{"formula": "CSiO₄", "sg": "P6₃", "xc": "GGA-PBEsol", "volume of the conventional unit cell (Z = 2) [Å³]": 139.3, "volume per atom [Å³]": 11.60}
{"formula": "indium monoxide (InO)", "sg": "I4/mmm", "xc": "r²SCAN", "cell volume V (8 atoms) [Å³]": 145.4, "volume per atom [Å³]": 18.17}